{"compound": "GaAl", "space_group": "Aem2, no. 39", "method": "DFT (r2SCAN)", "cell volume [Å³]": 155.8, "number of formula units Z": 4}
{"compound": "ordered In0.25Ga0.75As0.25P0.75", "space_group": "Amm2, no. 38", "method": "DFT (r2SCAN)", "unit-cell volume (16 atoms) [Å³]": 355.0}